Calculations on Zr5Sb in Cmmm with r²SCAN yield a ρ × λ (worst axis) of 19.9 ×10⁻¹⁶ Ω m².
With r²SCAN, we obtain for Mg2PdAl6 in P-3m1 an avg. Bader charge (Mg) of 1.57 e, an avg. Bader charge (Pd) of -3.44 e and an avg. Bader charge (Al) of 0.05 e.
Calculations on TiIrRh in P2/m (m/n superlattice, m = 1, n = 1) with HSE yield an electronic density of states near the Fermi level (within about 0.4 eV) of 0.441 states/eV per atom.
With r2SCAN+rVV10, we obtain for C11H18F3NO3 in P2_1/m a formation energy relative to the convex hull of 179 meV atom⁻¹, a cohesive energy per atom of 4.47 eV per atom and a volumetric mass density of 1.42 g/cm³.
Calculations on CaMg2Cu2Ge2 in R-3m with r²SCAN yield a Ca 3d partial density of states at the Fermi level per eV per Ca atom of 0.34, a Cu 3d partial density of states at the Fermi level per eV per Cu atom of 0.063, a Ge 4s partial density of states at the Fermi level per eV per Ge atom of 0.007 and a Ge 4p partial density of states at the Fermi level per eV per Ge atom of 0.23.
Calculations on YZrTe in P4/nmm with GGA-PBEsol (remark: without LO-TO splitting) yield a highest phonon wavenumber at q = 0 (without LO–TO splitting) of 248 1/cm.
With r²SCAN, we obtain for Lu3Ga5 in Pnma a mean Bader basin volume V_Bader of Lu of 15.8 Å³ and a mean Bader basin volume V_Bader of Ga of 21.9 Å³.
Calculations on Co2VSi in Fm-3m with r²SCAN yield a B_0 of 242 GPa.
With r2SCAN with HSE06 band edges, we obtain for silicon substituting for vanadium (Si_V) in SrV2O6 in C2/m (remark: The perfect crystal gains by a distortion that a defect or a carrier set off in another calculation, so it is probably unstable at 0 K, and these numbers are for the undistorted form) a full width at half maximum of the emission band at 300 K for electron capture at charge 0 of 0.63 eV.
Calculations on V(CN2)F in Cmcm with r2SCAN+rVV10 yield a magnetic moment per atom of 0.00 μB per atom.
With r2SCAN+rVV10, we obtain for CsPuBr6 in R-3m a m_h* (ab plane) of 1.2 m_e and a m_h* along c of 1.8 m_e.
With r2SCAN+U shifted to the HSE06 gap, we obtain for Ca2Co(BO3)2 in C2/m a n_∞ of 1.78, an ion-clamped dielectric constant of 3.16, a refractive index n (λ = 589 nm) of 1.80, a birefringence in the long-wavelength limit of 0.075, a birefringence Δn at 589 nm of 0.080 and a reciprocal dispersive power of 53.
Calculations on Ba3CuRu2O9 in C2/m with r2SCAN+U yield a d_NN(Ru–O) of 1.88 Å, a d_NN(Cu–O) of 2.00 Å and a d_NN(Ba–O) of 2.75 Å.
With r²SCAN, we obtain for Tm2S3 in C2/m (remark: 4f moments left out) a magnetic moment per atom of 0.00 μB per atom.
Calculations on Hf on Zr's site in orthorhombic-I ZrO2 in Pbca with r2SCAN with HSE06 band edges (remark: further charges may be stable) yield a (2+/0) level relative to the valence band maximum of 0.67 eV and a (2+/0) level's depth below the conduction band minimum of 4.71 eV.
With r²SCAN, we obtain for CaMnGeO4 in Pnma an overpotential for water oxidation to O₂ of 0.75 V, a ΔG_O* − ΔG_OH* of 1.30 eV and an OH adsorption free energy of 0.09 eV.
With r²SCAN, we obtain for KCuSe in P6_3/mmc (at 300 kelvin) a lattice thermal conductivity κ_L of 2.8 W m⁻¹ K⁻¹, an isotope-pure lattice thermal conductivity (LTC) of 2.9 W m⁻¹ K⁻¹, a polycrystalline lattice thermal conductivity (100 nm grain size) of 2.0 W m⁻¹ K⁻¹, a lattice contribution to the thermal diffusivity of 1.7 mm²/s, a C_V of 1.66 MJ/(m³ K) and an anharmonic phonon line width in % of frequency (heat-capacity-weighted average) of 2.6.
With HSE, we obtain for Cr2TiO5 in Cmcm a maximum magnitude of the atomic-sphere moment μ(Cr) of 2.43 μ_B.
With r²SCAN, we obtain for Ti2CuZn6 in Cmmm an electronic density of states at the Fermi level N(E_F) of 0.48 per eV per atom.
Calculations on LaZnIn5 in P4/mmm with r²SCAN yield a magnitude of the Zn quadrupole coupling constant of 1.31 MHz and a highest nuclear quadrupole resonance frequency of zinc of 0.394 MHz.
Calculations on ScCo3Si2 in P6/mmm with r²SCAN yield a ratio of absorption cross-section to particle volume for a small sphere suspended in water at wavelengths of 400 to 700 nm of 18 μm²/μm³ and a ratio of absorption cross-section to particle volume for a small sphere suspended in water at wavelengths of 700 to 1350 nm of 5.1 μm²/μm³.
Calculations on BiCuO3 in Pnma with r²SCAN yield a frequency of the strongest IR mode of 653 1/cm, an infrared intensity I_IR of the strongest IR-active phonon of 498 km/mol, a total infrared absorption intensity of 2708 km/mol and a largest ω_LO among the polar modes of 704 1/cm.
Calculations on Cu2MnIn in Fm-3m with GGA-PBEsol yield an electron-phonon coupling strength in the minority spin channel of 0.38 and a minority-spin transport electron-phonon coupling constant of 0.45.
Calculations on PdCuGa2 in Fm-3m with GGA-PBEsol yield a lowest zone-center optical phonon frequency (negative if imaginary) of 105.3 1/cm.